DFT (r2SCAN) predicts that Tl₂TiO₅ (thallium titanium oxide) (space group Pnma, No. 62) (remark: no self-trapped carrier was found) has a self-trapping energy of the electron polaron of 0.00 eV. r2SCAN+rVV10 predicts that VF₅ (vanadium fluoride) (space group P4̄, No. 81) has a self-trapping energy of the electron polaron of 1.38 eV, a depth of the electron polaron state below the conduction band minimum of 2.80 eV and an electron self-trapping energy at a metal or metalloid site of 1.38 eV.